First-principles data

- amorphous Si$_{0.55}$B$_{0.45}$O$_{1.775}$: r²SCAN+rVV10 (remark: a learned potential made the glass) v$_{L}$ 4.80 km s⁻¹, shear-wave velocity V$_{S}$ 2.88 km s⁻¹